{"formula": "Mn1 O4 Si1", "sg": "Cmmm", "xc": "PBE", "total spin moment per formula unit [μB]": 0.00}
{"formula": "CsRh5S8", "sg": "C2/m", "xc": "r²SCAN", "total spin moment per formula unit [μB]": 0.00}
{"formula": "Ag3CoCu6Al2", "sg": "Cm", "xc": "r2SCAN+rVV10", "remark": "another spin order may be lower", "total spin moment per formula unit [μB]": 1.95}
{"formula": "Eu1 Fe6 Sn6", "sg": "Cmcm", "xc": "PBE+U", "remark": "another spin order may be lower", "total spin moment per formula unit [μB]": 6.04}
{"formula": "ilmenite-type ZnSnO3", "sg": "R-3", "xc": "r²SCAN", "total spin moment per formula unit [μB]": 0.00}
{"formula": "Bi2 O1 Sr1 Ti2", "sg": "P4/mmm", "xc": "r²SCAN", "total spin moment per formula unit [μB]": 0.00}
{"formula": "Ag1 Cu1 Se1", "sg": "Cmcm", "xc": "r²SCAN", "total spin moment per formula unit [μB]": 0.00}
{"formula": "Hg1 O2 Zn1", "sg": "R3̄m", "xc": "r²SCAN", "total spin moment per formula unit [μB]": 0.00}
{"formula": "rhombohedral Sm₂Fe₁₇N₃", "xc": "r²SCAN", "remark": "4f moments left out", "total spin moment per formula unit [μB]": 44.59}
{"formula": "Al3 Fe1 Mg2 S8", "sg": "R3m", "xc": "r²SCAN", "total spin moment per formula unit [μB]": 0.00}
{"formula": "Br10 C2 Ca3 Pr4", "sg": "C2/m", "xc": "r2SCAN+rVV10", "remark": "4f moments left out", "total spin moment per formula unit [μB]": 0.00}
{"formula": "B2 U1", "sg": "P6/mmm", "xc": "PBE", "total spin moment per formula unit [μB]": 0.00}